Calculations on ZnRhAcCa (Amm2) with DFT-r2SCAN yield an interband imaginary permittivity ε″ at 0.5 eV of 70, an interband imaginary permittivity ε″ at 0.75 eV of 46, an interband imaginary permittivity ε″ at 1 eV of 28, an interband imaginary permittivity ε″ at 1.25 eV of 28, an interband imaginary permittivity ε″ at 1.5 eV of 24 and an interband imaginary permittivity ε″ at 2 eV of 17.